DFT results

Calculations on ordered Ta3Ga0.5Al0.5 (R-3, #148) with r2SCAN meta-GGA yield an electrons per atom (filled shells, Ta 5d) of 4.0, a band centre from the Fermi level (filled shells, Ta 5d) of -2.01 eV, an electrons per atom (filled shells, Ga 4s) of 1.1, a band centre from the Fermi level (filled shells, Ga 4s) of -7.33 eV, an electrons per atom (filled shells, Ga 4p) of 2.5 and a band centre from the Fermi level (filled shells, Ga 4p) of -3.02 eV.
Calculations on K4Mg3H10 (I4/mmm, #139) with r2SCAN meta-GGA yield an energy of formation of -0.36 eV/atom.
With r2SCAN meta-GGA, we obtain for ScRhZn11 (C2/m, #12) an interband ε2 (0.5 eV) of 121, an interband ε2 (0.75 eV) of 66, an interband ε2 (1 eV) of 45, an interband ε2 (1.25 eV) of 35, an interband ε2 (1.5 eV) of 27 and an interband ε2 (2 eV) of 17.
With r2SCAN meta-GGA, we obtain for CuIn4SnS8 (R3m, #160) (300 K) (remark: metallic, and in good metals electrons carry most of the heat; the lattice part leaves out scattering by electrons, so may be too high) a lattice thermal conductivity (a) of 2.3 W/(m K), a lattice thermal conductivity (b) of 2.3 W/(m K) and a lattice thermal conductivity (c) of 2.0 W/(m K).
With r2SCAN meta-GGA, we obtain for Ba2Ag4Ga3Al (P-4m2, #115) an interband ε2 (3 eV) of 5.2 and an interband ε2 (5 eV) of 5.2.
Calculations on Zn(HSO4)2 (P21/c, #14) with r2SCAN meta-GGA yield a mean electron mass of 0.56 m_e.
Calculations on NaPb14GdTe24 (P1, #1) with r²SCANh yield an energy of formation of -0.44 eV/atom.
Calculations on HfTi3C3Si (R3m, #160) (+0.5% [0001] uniaxial strain) with HSE06 hybrid DFT yield a density of states within about 0.2 eV of the Fermi level of 0.248 states/eV per atom, an energy relative to the unstrained cell of 0.315 meV/atom and a uniaxial stress, positive in tension of 1.639 GPa.
Calculations on orthorhombic EuNbO3 with r2SCAN meta-GGA yield a plasma frequency of 4.19 eV, a rms Fermi velocity of 5.10 ×10⁵ m/s, a resistivity times mean free path of 14.8 ×10⁻¹⁶ Ω m², a lowest plasma frequency of 4.15 eV, a highest plasma frequency of 4.24 eV and a resistivity times mean free path along best axis of 14.5 ×10⁻¹⁶ Ω m².
Calculations on Ag4Zn5 (I4/mmm, #139) with r2SCAN meta-GGA yield a root mean square Fermi speed of 1.38 ×10⁶ m/s, a coupling weighted logarithmic mean phonon energy of 10 meV, a coupling weighted root mean square phonon energy of 13 meV, a lambda times mean square phonon energy of 65 meV², a phonon energy below which half of lambda lies of 11 meV and a highest phonon energy of 24 meV.
With r2SCAN meta-GGA, we obtain for Ba2Zn4Al3Sn (P-4m2, #115) a permittivity at 633 nm (ε1) of -3.7 and a permittivity at 633 nm (ε2) of 22.
Calculations on LaBi2O4Br (P4/mmm) with r2SCAN meta-GGA (remark: without LO-TO splitting) yield a top optical phonon of 511 cm-1.
Calculations on a N-for-O substitution neighboring a vacancy on the O sublattice (NO–VO) in cuprite (Cu2O) with HSE06 hybrid DFT yield a binding energy (positive if they attract) (N_O(0) + v_O(0) → N_O–v_O(0)) of 0.03 eV and a binding energy (positive if they attract) (N_O(-1) + v_O(0) → N_O–v_O(-1)) of 0.12 eV.
With r²SCAN shifted to the HSE06 gap, we obtain for SnP2O7 (P-1, #2) a refractive index at 589 nm (at 29° from c) of 1.59, a refractive index at 589 nm (at 49° from a) of 1.60 and a refractive index at 589 nm (at 41° from a) of 1.61.
Calculations on C15 YbNi2 with r2SCAN meta-GGA yield a field gradient Vzz (Yb) of 0.00 ×10²¹ V/m², a field gradient Vzz (Ni) of -2.39 ×10²¹ V/m², a field gradient's asymmetry (Ni) of 0.00, a quadrupole coupling size (Ni) of 9.36 MHz and a highest NQR line (Ni) of 4.68 MHz.
With r2SCAN meta-GGA, we obtain for TlRaIO6 (P312) (at 600 K) a median free path (heat carriers) of 7.2 nm, a median speed (heat carriers) of 1.9 km/s and a median lifetime (heat carriers) of 3.9 ps.
Calculations on RhIr2Te6 (C2/m, #12) with r2SCAN meta-GGA yield a permittivity at 633 nm (ε1) of 16 and a permittivity at 633 nm (ε2) of 18.
Calculations on Mg5SSeTe3 (R3m, #160) (uniaxially strained by +2.4% along [1-100], zero transverse strain) with r2SCAN meta-GGA yield a hole mass (harmonic mean over directions) of 0.556 m_e, an energy relative to the unstrained cell of 3.471 meV/atom and a uniaxial stress, positive in tension of 1.559 GPa.
With r2SCAN meta-GGA, we obtain for Sc3OsO (Cmcm, #63) a net moment of 0.00 μB/atom.
Calculations on AgNiCoF6 (C2/c, #15) with HSE06 hybrid DFT yield a computed band gap of 1.75 eV.
Calculations on Na6O(AsO4)Cl (F-43m, #216) with r2SCAN meta-GGA yield a field gradient Vzz (Na) of 2.59 ×10²¹ V/m², a field gradient's asymmetry (Na) of 0.28, a quadrupole coupling size (Na) of 6.50 MHz, a highest NQR line (Na) of 3.29 MHz, a field gradient Vzz (As) of 0.00 ×10²¹ V/m² and a field gradient Vzz (Cl) of 0.00 ×10²¹ V/m².
With r²SCAN + SOC, we obtain for CsK2Ga9 (I-4m2, #119) a valence spin splitting of 23 meV, a conduction spin splitting of 7 meV and a conduction spin splitting coefficient α of 0.21 eV Å.
Calculations on W2Mo2Co (Cm) with DFT (PBEsol) (remark: without LO-TO splitting) yield a top optical phonon of 245 cm-1.
With PET-MAD-S 1.6 (machine-learned potential), we obtain for Hf4Pd (I4/mmm) a lowest optical phonon at the zone centre (negative if imaginary) of 65.03 cm⁻¹.
Calculations on an Ag interstitial (Ag(i)) in Ag2Ta4O11 (R-3c, #167) with r²SCAN with HSE06 band edges yield a relaxation energy (electron capture at charge +2) of 0.45 eV, a mean phonon energy (electron capture at charge +2) of 60 meV and a lower bound on the Huang Rhys factor (electron capture at charge +2) of 7.6.
With r2SCAN meta-GGA, we obtain for Sm4PdO7 (P-1, #2) (remark: 4f moments left out) a net moment of 0.00 μB/atom.
Experimentally, CuAlS2 (chalcopyrite, I-42d) has a band gap of 3.5 eV (direct). Calculations on CuAlS2 (Pna21) with DD-r²SCANH with spin-orbit coupling yield a computed band gap of 3.70 eV.
Calculations on Cr5Ir (Cmmm) with r2SCAN meta-GGA yield a resistivity times mean free path along worst axis of 20.1 ×10⁻¹⁶ Ω m² and a spin polarisation of current of 61 %.
Calculations on Pd3Pt4Sb (I4/mmm, #139) with r2SCAN meta-GGA yield a mean Bader charge (Pd) of 0.05 e, a mean Bader charge (Pt) of -0.29 e and a mean Bader charge (Sb) of 1.01 e.
Calculations on a C-for-O substitution (CO) in TiO2-II (Pbcn, #60) (in the growth regime where the defect forms most readily) with r²SCAN with HSE06 band edges (remark: further charges may be stable) yield a formation energy with Fermi level at valence band top (charge +4) of -7.47 eV, a formation energy with Fermi level at valence band top (charge +3) of -4.44 eV, a formation energy with Fermi level at valence band top (charge +1) of 1.28 eV, a formation energy with Fermi level at valence band top (charge 0) of 3.98 eV and a formation energy with Fermi level at valence band top (charge -1) of 7.04 eV.
Calculations on Ti4Mo (I4/m, #87) with r2SCAN meta-GGA yield a bulk modulus of 121 GPa.
With r2SCAN meta-GGA, we obtain for LaAu2Zn2 (P4/nmm, #129) an energy of formation of -0.61 eV/atom.